Simulation summary

Ti8CN2 (C2/m) by DFT-r2SCAN => volume of the conventional unit cell 300.1 Å³, number of atoms in the cell 22, volume per atom 13.64 Å³
Li2BeO2 (Ibam) by DFT-r2SCAN => volume of the conventional unit cell 155.0 Å³, number of atoms in the cell 20
Ag2CdSnS4 (I-42m) by MACE-MPA-0 (machine-learned potential) => volume of the conventional unit cell 404.9 Å³, number of atoms in the cell 16
ScIn4N5 (I4/m) by DFT-PBEsol => volume of the conventional unit cell 246.6 Å³, number of formula units Z 2, volume per atom 12.33 Å³
Co2NbSi2 (I4/mmm) by DFT-HSE06 => volume of the conventional unit cell 123.8 Å³, number of formula units Z 2
Li3Mn8Al5 (Pm-3m) by DFT-r2SCAN => volume of the conventional unit cell (Z = 1) 229.6 Å³
calcite-type ScBO3 (R-3c) by DFT-PBEsol => volume of the conventional unit cell (hexagonal axes) 298.0 Å³, number of atoms in the cell 30
Ca5YO6 (C2/m) by DFT-r2SCAN => volume of the conventional unit cell 329.8 Å³, number of atoms in the cell 24
HfPo (P63/mmc) by WC => volume of the conventional unit cell (Z = 2) 100.2 Å³
C2F4 (P21/c) by DFT (LDA) => volume of the conventional unit cell (Z = 2) 124.1 Å³
Rb2Tl8S5 (P1) by DFT-PBEsol => volume of the conventional unit cell (15 atoms) 445.7 Å³
Hg4STe3 (P-4m2) by DFT-PBE => volume of the conventional unit cell 273.9 Å³, number of formula units Z 1
Hf2Al (Cmcm) by DFT-r2SCAN => volume of the conventional unit cell 240.0 Å³, number of atoms in the cell 12
Bi2PtO2Br4 (P21/m) by r²SCAN+rVV10 => volume of the conventional unit cell 412.7 Å³, number of atoms in the cell 18
Y8Si3Te4S (R-3m) by r²SCAN+rVV10 => volume of the conventional unit cell (hexagonal axes) 1277 Å³, number of formula units Z 3
CsKIn2F6 (Pmn21) by r²SCAN+rVV10 => volume of the conventional unit cell 385.6 Å³, number of atoms in the cell 20
Sr2CaAl7 (P-4m2) by OFR2 => volume of the conventional unit cell (10 atoms) 242.0 Å³
HfZr2Au2NiAl3 (Amm2) by r²SCAN+rVV10 => volume of the conventional unit cell (18 atoms) 312.8 Å³, volume per atom 17.38 Å³
Zn8S5Se2Te (P3m1) by Stillinger-Weber (force field) => volume of the conventional unit cell 349.7 Å³, number of atoms in the cell 16
CrPSe4 (C2/m) by r²SCAN+rVV10 => volume of the conventional unit cell 257.0 Å³, number of atoms in the cell 12, volume per atom 21.42 Å³
PdCuSb2 (P-3m1) by DFT (LDA) => volume of the conventional unit cell (Z = 1) 76.41 Å³, volume per atom 19.10 Å³
Tl2MnGeTe4 (I-42m) by r²SCAN+rVV10 => volume of the conventional unit cell (16 atoms) 495.7 Å³
CoNi3Al4 (Im-3m) by DFT-PBEsol => volume of the conventional unit cell (Z = 2) 186.1 Å³, volume per atom 11.63 Å³
Mn4GeSi (P4mm) by DFT-r2SCAN => volume of the conventional unit cell 85.32 Å³, number of atoms in the cell 6
Sc5Ti4N7 (C2/m) by DFT-r2SCAN => volume of the conventional unit cell 381.8 Å³, number of formula units Z 2, volume per atom 11.93 Å³
Cd6SnO8 (Fm-3m) by PET-OMAD-S (machine-learned potential) => volume of the conventional unit cell 819.1 Å³, number of atoms in the cell 60, volume per atom 13.65 Å³
CdHg3S4 (P3m1) by Stillinger-Weber (force field) => volume of the conventional unit cell 200.5 Å³, number of formula units Z 1
ZrTiSi2O8 (Immm) by DFT-PBEsol => volume of the conventional unit cell 232.7 Å³, number of formula units Z 2
Cr2GeTe3 (P21/m) by r²SCAN+rVV10 => volume of the conventional unit cell (72 atoms) 1789 Å³, volume per atom 24.85 Å³
Pd4CoNi (P4/nmm) by EAM (force field) => volume of the conventional unit cell (12 atoms) 164.4 Å³
YMg2 (Pnma) by DFT-r2SCAN => volume of the conventional unit cell (12 atoms) 309.8 Å³
YInSc3AlN6 (Cm) by DFT-PBEsol => volume of the conventional unit cell (Z = 2) 277.4 Å³